First-principles data

1. LaBiScO2 (Cmcm): r2SCAN meta-GGA ΔE_f -2.82 eV/atom
2. CaCd2SbBr3 (P4/mmm): r2SCAN meta-GGA ΔE_f -1.16 eV/atom
3. Bi2Ac4O3 (P4_2/nnm): r²SCAN+rVV10 ΔE_f -2.59 eV/atom
4. Al4Y3La (P4/mmm): r2SCAN meta-GGA ΔE_f -0.41 eV/atom
5. EuGeB2O6 (R-3): r2SCAN meta-GGA ΔE_f -2.55 eV/atom
6. Pb2CsIF4 (P4/mmm): r2SCAN meta-GGA ΔE_f -2.33 eV/atom
7. C4H10N4S2 (P2_1/c): r²SCAN+D3(BJ) ΔE_f -0.12 eV/atom
8. AuHgLaCaO4 (P2/m): r2SCAN meta-GGA ΔE_f -2.15 eV/atom